DFT results

formula, system, method, ε(0/2−) − E_v [eV]
4H-CSi, N in an interstitial position adjacent to N in an interstitial position, r²SCAN, 2.31